First-principles data

tantalum nitride Ta3N4 [Pm-3m], wavelength: 633, thickness: 10 by DFT (PBEsol) → minimum plasma frequency over polarization directions 7.69 eV, spectral width of the transparent region above the lowest plasmon frequency 0.00 eV, optical reflectance for 633 nm light 17 %, localised surface plasmon Q factor (−ε1/ε2) for 633 nm light 0.00, L* colour parameter 66, CIELAB a* -13
PdSn [Pm-3m], wavelength: 633, thickness: 10 by DFT (PBE) → minimum plasma frequency over polarization directions 7.11 eV, optical reflectance for 633 nm light 69 %, localised surface plasmon Q factor (−ε1/ε2) for 633 nm light 0.98, L* colour parameter 81, CIELAB a* 6, CIELAB yellow-blue coordinate b* 10
PtSr2SiC6 [P-6m2], wavelength: 800, thickness: 10 by DFT (PBEsol) → minimum plasma frequency over polarization directions 0.92 eV, optical reflectance for 800 nm light 59 %, localised surface plasmon Q factor (−ε1/ε2) for 800 nm light 0.56, L* colour parameter 79, CIELAB a* -4, CIELAB yellow-blue coordinate b* 32
CaZnGa [P-6m2], wavelength: 633, thickness: 10 by DFT (PBEsol) → minimum plasma frequency over polarization directions 4.19 eV, optical reflectance for 633 nm light 69 %, localised surface plasmon Q factor (−ε1/ε2) for 633 nm light 0.74, L* colour parameter 82, CIELAB a* 2, CIELAB yellow-blue coordinate b* 15
SrCa8P [P-3m1], wavelength: 532, thickness: 10 by DFT (PBEsol) → minimum plasma frequency over polarization directions 2.10 eV, intermediate-to-maximum principal plasma frequency ratio 1, spectral width of the transparent region above the lowest plasmon frequency 0.00 eV, optical reflectance for 532 nm light 56 %, localised surface plasmon Q factor (−ε1/ε2) for 532 nm light 1.02, L* colour parameter 80
fluorite-type LuH2 by r²SCAN+rVV10 → minimum plasma frequency over polarization directions 5.32 eV, flat-surface absorptance averaged over the solar spectrum 43 %, localised surface plasmon Q factor (−ε1/ε2) for 633 nm light 0.00, optical reflectance for 633 nm light 1 %, daylight transmission through a film of thickness 10 nm 88 %
L12 Co3Ti, wavelength: 633, thickness: 10 by r2SCAN meta-GGA → minimum plasma frequency over polarization directions 4.65 eV, optical reflectance for 633 nm light 62 %, localised surface plasmon Q factor (−ε1/ε2) for 633 nm light 0.00, L* colour parameter 85, CIELAB a* -3, CIELAB yellow-blue coordinate b* 3
strontium iridium arsenide SrIr2As2 [I4/mmm], wavelength: 633, thickness: 10 by r2SCAN meta-GGA → minimum plasma frequency over polarization directions 4.14 eV, intermediate-to-maximum principal plasma frequency ratio 0.86, optical reflectance for 633 nm light 45 %, localised surface plasmon Q factor (−ε1/ε2) for 633 nm light 0.00, L* colour parameter 69, CIELAB a* 5
Li2CaMg2Cd5 intermetallic [P4/mmm], wavelength: 300, thickness: 10 by DFT (PBEsol) → minimum plasma frequency over polarization directions 5.81 eV, intermediate-to-maximum principal plasma frequency ratio 1, optical reflectance for 300 nm light 73 %, localised surface plasmon Q factor (−ε1/ε2) for 300 nm light 2.10, L* colour parameter 92, CIELAB a* 2
silver cadmium niobium fluoride AgCd2NbF6 [R-3] by r2SCAN meta-GGA → minimum plasma frequency over polarization directions 0.29 eV, flat-surface absorptance averaged over the solar spectrum 37 %, localised surface plasmon Q factor (−ε1/ε2) for 633 nm light 3.71, optical reflectance for 633 nm light 65 %, visible light transmission (VLT) at 10 nm film thickness 90 %
Y2Pd2Pb intermetallic [P4/mbm], wavelength: 633, thickness: 10 by DFT (PBE) → minimum plasma frequency over polarization directions 3.50 eV, optical reflectance for 633 nm light 52 %, localised surface plasmon Q factor (−ε1/ε2) for 633 nm light 0.00, L* colour parameter 79, CIELAB a* -3, CIELAB yellow-blue coordinate b* 1
HfGeSe [P4/nmm], wavelength: 633, thickness: 10 by r2SCAN meta-GGA → minimum plasma frequency over polarization directions 1.10 eV, optical reflectance for 633 nm light 39 %, localised surface plasmon Q factor (−ε1/ε2) for 633 nm light 0.00, L* colour parameter 70, CIELAB a* -2, CIELAB yellow-blue coordinate b* -2
Pb3Zn17S17 [P3m1], wavelength: 555, thickness: 200 by r2SCAN meta-GGA → minimum plasma frequency over polarization directions 0.00 eV, intermediate-to-maximum principal plasma frequency ratio 1, optical reflectance for 555 nm light 21 %, localised surface plasmon Q factor (−ε1/ε2) for 555 nm light 0.00, L* colour parameter 52, CIELAB a* 0.00
ordered Ta0.4Nb0.6 [Fmmm], wavelength: 827, thickness: 10 by r2SCAN meta-GGA → minimum plasma frequency over polarization directions 7.43 eV, optical reflectance for 827 nm light 79 %, localised surface plasmon Q factor (−ε1/ε2) for 827 nm light 1.49, L* colour parameter 75, CIELAB a* 3, CIELAB yellow-blue coordinate b* -3
CaNi2As2 [I4/mmm] by r2SCAN meta-GGA → minimum plasma frequency over polarization directions 4.35 eV, flat-surface absorptance averaged over the solar spectrum 46 %, localised surface plasmon Q factor (−ε1/ε2) for 633 nm light 0.00, optical reflectance for 633 nm light 49 %, daylight transmission through a film of thickness 10 nm 33 %
ordered AgTe0.25S1.75 [R3], wavelength: 633, thickness: 200 by DFT (PBEsol) → minimum plasma frequency over polarization directions 4.08 eV, spectral width of the transparent region above the lowest plasmon frequency 0.00 eV, optical reflectance for 633 nm light 20 %, localised surface plasmon Q factor (−ε1/ε2) for 633 nm light 0.00, L* colour parameter 54, CIELAB a* 0.00
Li2YBi2 [P-3m1] by r²SCAN+rVV10 → minimum plasma frequency over polarization directions 3.26 eV, flat-surface absorptance averaged over the solar spectrum 60 %
Na2Zr5Se8 [C2/m] by r2SCAN meta-GGA → minimum plasma frequency over polarization directions 2.48 eV, flat-surface absorptance averaged over the solar spectrum 55 %, localised surface plasmon Q factor (−ε1/ε2) for 633 nm light 0.00, optical reflectance for 633 nm light 20 %, visible light transmission (VLT) at 10 nm film thickness 73 %, ΔR between polarizations at 633 nm 7 points
thallium niobium sulfide TlNbS2 [P6_3/mmc] by r2SCAN meta-GGA → minimum plasma frequency over polarization directions 2.66 eV, flat-surface absorptance averaged over the solar spectrum 57 %, visible light transmission (VLT) at 200 nm film thickness 1 %
SrIn4 intermetallic [I4/mmm], wavelength: 300, thickness: 10 by DFT (PBEsol) → minimum plasma frequency over polarization directions 2.74 eV, intermediate-to-maximum principal plasma frequency ratio 1, optical reflectance for 300 nm light 71 %, localised surface plasmon Q factor (−ε1/ε2) for 300 nm light 1.57, L* colour parameter 85, CIELAB a* -2